Simulation summary

Cd2Zn3Se5 [R3m, rhombohedral] was studied in PBEsol, where its conventional cell volume (hexagonal axes, 30 atoms) equals 736.9 Å³. YCu5Te [P4/mmm, tetragonal] was studied in PBEsol (remark: doubtful: two programs disagree under PBEsol), where its unit cell volume equals 118.5 Å³ and its number of atoms in the cell equals 7. RbKCl2 [P4/mmm, tetragonal] was studied in MS2, where its unit cell volume equals 136.1 Å³, its number of formula units Z equals 1 and its volume per atom equals 34.04 Å³. cinnabar (HgS) was studied in PBE+D3(BJ), where its cell volume (6 atoms) equals 143.6 Å³. Within rev-vdW-DF2, BiSF [P63mc, hexagonal] is found to have a cell volume of 130.5 Å³ and a number of formula units Z of 2. Within rVV10, HfTiSn2S4Se4 [P1, triclinic] (remark: doubtful: it relaxed to a cell whose proportions differ from the given one's by over 8%) is found to have a unit-cell volume (12 atoms) of 295.1 Å³ and a volume per atom of 24.60 Å³. Mg2Co2Ga3 [C2/m] was studied in PBEsol, where its volume of the unit cell equals 211.1 Å³ and its number of atoms in the cell equals 14. Within r2SCAN0, Sr4Ca11TiO16 [I4/mmm] is found to have a unit-cell volume (Z = 2) of 918.4 Å³. Ni3MnO6 [Cmmm] was studied in r2SCAN+U, where its unit cell volume equals 190.4 Å³ and its number of formula units Z equals 2. LiGaRh4O8 [F-43m, cubic] was studied in r2SCAN, where its cell volume V equals 608.2 Å³ and its number of formula units Z equals 4. Within PET-MAD-S 1.6 (machine-learned potential), GeO2 [Pbca, orthorhombic] is found to have a conventional cell volume of 232.1 Å³ and a number of formula units Z of 8. perovskite-type Mn4C was studied in SevenNet-l3i5 (machine-learned potential), where its unit-cell volume equals 53.35 Å³ and its number of formula units Z equals 1. MoGaO4 [Cmmm, orthorhombic] was studied in MACE-MPA-0 (machine-learned potential) (remark: doubtful: it relaxed to a cell whose proportions differ from the given one's by over 8%), where its conventional cell volume (Z = 2) equals 133.6 Å³. Within LDA, Ti2Ni2GeSi3 [Pm] is found to have a cell volume V of 105.8 Å³ and a number of formula units Z of 1. HfSn2O4 [P42/mbc, tetragonal] was studied in r2SCAN+rVV10, where its unit cell volume (28 atoms) equals 473.2 Å³. Within EAM (force field), FeCoNi [Imm2, orthorhombic] is found to have a cell volume V of 67.20 Å³ and a number of formula units Z of 2. Within HSE06, GdCuO3 [R-3c, rhombohedral] is found to have a unit cell volume (hexagonal axes) of 324.9 Å³, a number of formula units Z of 6 and a volume per atom of 10.83 Å³. Within rVV10, Ti2Si4C5 [R-3m, rhombohedral] is found to have a volume of the conventional unit cell (hexagonal axes, Z = 3) of 363.8 Å³. U3B2C3 [Cmmm, orthorhombic] was studied in r2SCAN, where its volume of the conventional unit cell equals 210.6 Å³ and its number of formula units Z equals 2. Within r2SCAN+rVV10, BaPb2SnTe4 [P4/mmm, tetragonal] is found to have a cell volume (Z = 1) of 288.8 Å³. Within r2SCAN+rVV10, Cs2PtF6 [P-3m1, trigonal] is found to have a conventional cell volume (Z = 1) of 161.3 Å³. Within r2SCAN, TiPt [R-3m, rhombohedral] is found to have a volume of the conventional unit cell (hexagonal axes) of 94.78 Å³ and a number of formula units Z of 3. Within r2SCAN, W3Re [Pm-3n, cubic] is found to have a conventional cell volume (Z = 2) of 124.7 Å³ and a volume per atom of 15.58 Å³. Ti5ZnBi3 [P63/mcm, hexagonal] was studied in r2SCAN+rVV10, where its volume of the unit cell equals 336.4 Å³ and its number of atoms in the cell equals 18.